With r2SCAN+rVV10, we obtain for amorphous Sn69Ga31 oxide (remark: a learned potential made the glass) a high-frequency dielectric constant of 4.14 and a zero-frequency dielectric constant of 14.4.
Calculations on non-crystalline 88.9SnO2·11.1Al2O3 with r2SCAN+rVV10 (remark: a learned potential made the glass) yield a high-frequency dielectric constant of 4.04 and a zero-frequency dielectric constant of 14.6.
Calculations on non-crystalline 85.1SiO2·14.9Y2O3 with r2SCAN+rVV10 (remark: a learned potential made the glass) yield a high-frequency dielectric constant of 2.58 and a zero-frequency dielectric constant of 6.84.
Calculations on non-crystalline 36.2Al2O3·29SiO2·26.1HfO2·8.7La2O3 with r2SCAN+rVV10 (remark: a learned potential made the glass) yield a high-frequency dielectric constant of 3.24 and a zero-frequency dielectric constant of 11.4.
Calculations on non-crystalline 75.8TiO2·24.2Bi2O3 with r2SCAN+rVV10 (remark: a learned potential made the glass) yield a high-frequency dielectric constant of 5.55 and a zero-frequency dielectric constant of 38.9.
Calculations on non-crystalline Si36C29H35 (at.%, 2.078 g/cm3) with r2SCAN+rVV10 (remark: a learned potential made the glass) yield a high-frequency dielectric constant of 5.01 and a zero-frequency dielectric constant of 7.45.
Calculations on non-crystalline 53.6La2O3·28.2Al2O3·18.2HfO2 with r2SCAN+rVV10 (remark: a learned potential made the glass) yield a high-frequency dielectric constant of 3.80 and a zero-frequency dielectric constant of 19.9.
Calculations on non-crystalline Si0.69B0.31O0.828N0.678 with r2SCAN+rVV10 (remark: a learned potential made the glass) yield a high-frequency dielectric constant of 2.82 and a zero-frequency dielectric constant of 5.21.
With r2SCAN+rVV10, we obtain for amorphous Al70Mg24La6 oxide (remark: a learned potential made the glass) a high-frequency dielectric constant of 2.90 and a zero-frequency dielectric constant of 9.91.
Calculations on amorphous Hf56Sc44 oxide with r2SCAN+rVV10 (remark: a learned potential made the glass) yield a high-frequency dielectric constant of 4.37 and a zero-frequency dielectric constant of 19.9.
Calculations on non-crystalline 57.4SnO2·20.5SiO2·19.5MgO·2.6Ga2O3 with r2SCAN+rVV10 (remark: a learned potential made the glass) yield a high-frequency dielectric constant of 3.61 and a zero-frequency dielectric constant of 12.4.
With r2SCAN+rVV10, we obtain for amorphous Ta68Zr18Al14 oxide (remark: a learned potential made the glass) a high-frequency dielectric constant of 4.22 and a zero-frequency dielectric constant of 18.6.